MoSiGe in P3212, -0.75% biaxial strain in the (0001) plane by PET-MAD-S 1.6 (machine-learned potential) → lowest zone-center optical phonon frequency (negative if imaginary) 162.3 cm-1
ScNi2Si in P63/mmc by DFT-PBEsol → lowest zone-center optical phonon frequency (negative if imaginary) 119.1 cm-1, phonon resistivity ρph perpendicular to c at T = 300 K 10.68 uOhm cm, c-axis resistivity due to electron-phonon scattering at 300 K 33.45 uOhm cm, λep 0.276, electron mean free path λ (300 K) 8.632 nm